Calculated properties

Formula	Space group	System	Functional	Remark	Result
NbS	P-6m2	dilute F solute on S's site	DFT (r2SCAN)	with a chemical potential of -2.21 eV for the replaced atom	heat of solution from its element -2.08 eV
β-Si₃N₄	-	(Hᵢ–O(N)) defect complex	hybrid DFT (HSE06)	the host may rearrange around O_N–H_i(0)	transition level above valence band (+2/0) 1.59 eV; transition level below conduction band (+2/0) 4.19 eV; transition level above valence band (0/-2) 5.31 eV; transition level below conduction band (0/-2) 0.47 eV